{"formula": "Ag3TlGa2Te6", "sg": "I-4", "xc": "PET-OMAD-S (machine-learned potential)", "cell volume V [Å³]": 1507, "number of atoms in the cell": 48, "volume per atom [Å³]": 31.41}
{"formula": "NaLi8NSe3", "sg": "Pm-3m", "xc": "r²SCAN", "cell volume V (13 atoms) [Å³]": 194.7}
{"formula": "Na2B4N5H", "sg": "Pnma", "xc": "r²SCAN", "cell volume V [Å³]": 524.2, "number of formula units Z": 4, "volume per atom [Å³]": 10.92}
{"formula": "Mg2Zn8Se2Te3S5", "sg": "Pm", "xc": "SevenNet-l3i5 (machine-learned potential)", "cell volume V [Å³]": 484.4, "number of formula units Z": 1}
{"formula": "Ta5WN6", "sg": "P-6", "xc": "N12", "cell volume V [Å³]": 131.9, "number of atoms in the cell": 12}
{"formula": "La3Rh2Al9", "sg": "Immm", "xc": "r²SCAN", "cell volume V [Å³]": 559.7, "number of formula units Z": 2, "volume per atom [Å³]": 19.99}
{"formula": "CsMgZn3As3", "sg": "Pmm2", "xc": "GGA-PBEsol", "cell volume V (8 atoms) [Å³]": 187.0}
{"formula": "VCr3", "sg": "Fm-3m", "xc": "r²SCAN", "cell volume V (Z = 4) [Å³]": 186.2}
{"formula": "LaTeCl", "sg": "Pmmn", "xc": "SevenNet-0+D3(BJ) (machine-learned potential)", "cell volume V [Å³]": 210.3, "number of atoms in the cell": 6}
{"formula": "Fe2MnGa", "sg": "Fm-3m", "xc": "GGA-PBE", "cell volume V (16 atoms) [Å³]": 183.8}
{"formula": "RuCo3Si8", "sg": "C2/m", "xc": "GFN1-xTB (tight binding)", "cell volume V (24 atoms) [Å³]": 345.0, "volume per atom [Å³]": 14.38}
{"formula": "Ti2ZrNi", "sg": "P4/mmm", "xc": "GGA-PBEsol", "cell volume V [Å³]": 64.21, "number of formula units Z": 1}
{"formula": "Ag3SbO4", "sg": "P-43n", "xc": "GGA-PBEsol", "cell volume V [Å³]": 238.8, "number of formula units Z": 2}
{"formula": "MgHg3Se2Te2", "sg": "Cmm2", "xc": "GGA-PBEsol", "cell volume V [Å³]": 498.1, "number of atoms in the cell": 16}
{"formula": "CaCd4Se4Te", "sg": "Cm", "xc": "GGA-PBEsol", "cell volume V (Z = 2) [Å³]": 479.4}
{"formula": "Ge3P4", "sg": "P-43m", "xc": "r²SCAN", "cell volume V [Å³]": 142.9, "number of formula units Z": 1}